{"compound": "Ti18Mo6N23", "space_group": "Pmmm", "method": "r²SCAN", "volume of the conventional unit cell [Å³]": 457.8, "number of atoms in the cell": 47}
{"compound": "HgZn3Se4", "space_group": "No. 6", "method": "PBE+D3(BJ)", "cell volume V [Å³]": 194.7, "number of formula units Z": 1, "volume per atom [Å³]": 24.33}
{"compound": "In5PAs4", "space_group": "R3m", "method": "r²SCAN", "cell volume V (hexagonal axes) [Å³]": 838.1, "number of formula units Z": 3, "volume per atom [Å³]": 27.94}
{"compound": "PtLaSb", "space_group": "No. 216", "method": "PET-OMAD-S (machine-learned potential)", "volume of the unit cell [Å³]": 311.5, "number of formula units Z": 4}
{"compound": "NiFeV6", "space_group": "No. 200", "method": "PET-OMat-S (machine-learned potential)", "cell volume V [Å³]": 100.9, "number of formula units Z": 1}
{"compound": "L12 Mn3Ge", "method": "r²SCAN", "unit cell volume (4 atoms) [Å³]": 54.15}
{"compound": "AlGaO3", "space_group": "No. 11", "method": "r²SCAN", "cell volume V [Å³]": 198.8, "number of formula units Z": 4}
{"compound": "Rh6HfSc", "space_group": "No. 123", "method": "r²SCAN", "unit cell volume (Z = 1) [Å³]": 119.4}
{"compound": "Zn3Te2Se", "space_group": "No. 119", "method": "HSE", "volume of the conventional unit cell [Å³]": 324.0, "number of atoms in the cell": 12, "volume per atom [Å³]": 27.00}
{"compound": "Al2InPAs2", "space_group": "No. 44", "method": "PET-OMAD-S (machine-learned potential)", "volume of the unit cell (12 atoms) [Å³]": 283.4, "volume per atom [Å³]": 23.61}
{"compound": "P2Se5", "space_group": "No. 14", "method": "r2SCAN+D3", "cell volume (28 atoms) [Å³]": 750.7}
{"compound": "ordered AlAs0.75Sb0.25", "space_group": "No. 160", "method": "PET-OMat-S (machine-learned potential)", "volume of the unit cell (hexagonal axes) [Å³]": 603.3, "number of atoms in the cell": 24}